Simulation summary

crystal	symmetry	method	result
Cd1 Ga1 Hf4 N2	P-6m2	PET-OMat-S (machine-learned potential)	conventional cell volume (8 atoms) 130.3 Å³
Be2BPO6	P21	r²SCAN	unit cell volume 167.6 Å³; number of formula units Z 2; volume per atom 8.380 Å³
As1 In2 P1	Cm	LDA	unit cell volume 629.9 Å³; number of formula units Z 6
rock salt lanthanum arsenide	Fm-3m	LDA	cell volume (8 atoms) 223.3 Å³; volume per atom 27.91 Å³
K2LiBiI6	Fm-3m	PBEsol	unit cell volume (Z = 4) 1649 Å³
Pr2 Pt2 Sc1	Immm	r²SCAN	volume of the unit cell (10 atoms) 246.1 Å³
Ni1 Pd1 Si2	P4mm	r²SCAN	unit cell volume (Z = 1) 51.30 Å³
Cs1 N2	I4/mmm	r²SCAN	volume of the conventional unit cell (6 atoms) 154.7 Å³
BaLa2Zn2	Cmmm	HSE06	volume of the unit cell (10 atoms) 344.8 Å³
In1 P1 S4	P-1	r2SCAN+rVV10	conventional cell volume (12 atoms) 278.5 Å³; volume per atom 23.21 Å³
LiZrCuAu3	R3m	r²SCAN	unit cell volume (hexagonal axes, 18 atoms) 313.4 Å³
Au1 Pt2 Te6	P-31m	HSE06	unit cell volume (9 atoms) 227.5 Å³; volume per atom 25.28 Å³
RbK2GdV2O8	P-3m1	r²SCAN	cell volume 237.0 Å³; number of atoms in the cell 14
MnZn2As2	P-3m1	r²SCAN	unit cell volume 93.00 Å³; number of atoms in the cell 5
C6 Si5 Sn1	P1	r²SCAN	cell volume (12 atoms) 140.0 Å³
Ga2 In5 Sn5	C2/m	r²SCAN	unit cell volume 614.6 Å³; number of atoms in the cell 24
Al1 I1 Sr1	R3m	r2SCAN+rVV10	conventional cell volume (hexagonal axes, Z = 6) 647.1 Å³
Ga2 Pb1 Te4	C2/m	PBEsol	unit-cell volume (Z = 2) 450.6 Å³
InAl3N2As2	P3m1	HSE06	cell volume V 139.8 Å³; number of formula units Z 1; volume per atom 17.47 Å³
B2 Ca1 Hf1 O6	R-3c	SevenNet-0 (machine-learned potential)	volume of the unit cell (hexagonal axes, 60 atoms) 695.3 Å³
Al3B2Sb5	I-4m2	r²SCAN	unit cell volume (20 atoms) 494.0 Å³; volume per atom 24.70 Å³
Cs1 F3 Mo1 O2	Imma	r²SCAN	unit cell volume 514.1 Å³; number of formula units Z 4; volume per atom 18.36 Å³
Al4 B2 In1 N7	R3m	PBEsol	unit cell volume (hexagonal axes) 412.1 Å³; number of atoms in the cell 42; volume per atom 9.811 Å³
LiCa2Y3S6	C2/m	WC	unit cell volume (24 atoms) 497.6 Å³
Rb3S2F	P4/mmm	r2SCAN+rVV10	unit cell volume 173.8 Å³; number of formula units Z 1; volume per atom 28.96 Å³
BaCu3O4	Cmmm	r2SCAN+U	unit cell volume 239.4 Å³; number of formula units Z 2
zinc-blende ZnSe	F-43m	PET-OMAD-S (machine-learned potential)	unit-cell volume 179.0 Å³; number of atoms in the cell 8; volume per atom 22.38 Å³
yttrium orthovanadate	Cmcm	r2SCAN+rVV10	unit cell volume 351.3 Å³; number of formula units Z 4
Ac1 Si2 Tc4	Cmmm	r²SCAN	unit cell volume 250.0 Å³; number of formula units Z 2; volume per atom 17.86 Å³
Ge1 O4 Ta1	Imma	r²SCAN	cell volume 695.0 Å³; number of formula units Z 8
zinc metastannate	Cm	PBE	conventional cell volume 263.2 Å³; number of formula units Z 4
C3 Ge1 Si4	P3m1	PBE	unit cell volume 108.8 Å³; number of atoms in the cell 8; volume per atom 13.60 Å³